Computed values

Crystal & Space group & Case & Theory & Remark & Result \\
\hline
Pd2O2F3 & C2/c, monoclinic & - & r²SCAN & without LO-TO splitting & maximum zone-center phonon frequency (no LO-TO splitting) 634 cm⁻¹ \\
La2PdCu3As4 & P-4m2 & - & r²SCAN & - & real dielectric function ε1(633 nm) 5.1; ε2 at 633 nm 21 \\
Hf2TlC & P63/mmc & - & r²SCAN & - & electronic DOS at the Fermi energy 0.23 per eV per atom \\
GaZnIr2Sc4 & R-3m, rhombohedral & - & r²SCAN & - & imaginary dielectric function ε2 (interband only) at 3 eV 12; imaginary dielectric function ε2 (interband only) at 5 eV 14 \\
Ru5Au & P4/mmm & - & r²SCAN & - & theoretical density 13.68 g/cm³; average nearest-neighbour interatomic distance 2.636 Å; a 2.705 Å; lattice parameter c 11.65 Å; average distance from the Ru site to its 12 nearest neighbors 2.700 Å \\
Cs2SHCl & P4/nmm, tetragonal & - & r2SCAN+rVV10 & - & nearest-neighbour bond length d(H–S) 1.35 Å; nearest-neighbour bond length d(H–Cl) 2.59 Å; nearest-neighbour bond length d(Cs–Cl) 3.60 Å; nearest-neighbour bond length d(Cs–S) 3.60 Å \\
BiAg2Pd3 & Cmmm, orthorhombic & - & GGA-PBEsol & - & formation enthalpy -0.15 eV atom⁻¹ \\
MoVAs2 & Pmc21, orthorhombic & - & r²SCAN & - & G 92.6 GPa; modulus of elasticity 225 GPa; negative ratio of transverse to axial strain 0.21; theoretical density 7.71 g/cm³; K 129 GPa; AU 0.72 \\
Heusler MnRu2Si & Fm-3m, cubic & - & r²SCAN & - & cell volume per atom 12.7 Å^3/atom \\
RbCl4F & C2/c, monoclinic & - & r2SCAN+rVV10 & - & 4p orbital population per Rb atom (occupied states) 6.0; normalized first moment of the occupied Rb 4p projected density of states about the VBM -8.42 eV; 3p orbital population per Cl atom (occupied states) 4.9; normalized first moment of the occupied Cl 3p projected density of states about the VBM -2.15 eV; 2p orbital population per F atom (occupied states) 5.6; normalized first moment of the occupied F 2p projected density of states about the VBM -1.78 eV \\
CuLu3O6 & P-1, triclinic & +3% uniaxial strain along [100], other dimensions held & MACE-MPA-0 (machine-learned potential) & - & lowest ω_opt(Γ) (< 0 if imaginary) 73.65 cm⁻¹ \\
Ga2ZnPt2Sc & P-3m1, trigonal & - & r²SCAN & - & mean Bader charge on scandium atoms 1.66 e; mean Bader charge on platinum atoms -1.46 e; mean Bader charge on zinc atoms 0.43 e; mean Bader charge on gallium atoms 0.42 e \\